Calculated properties

DFT-HSE06 predicts that CaB2GeO6 (R-3, #148) has a unit cell volume (hexagonal axes) of 300.9 Å³ and a number of atoms in the cell of 30.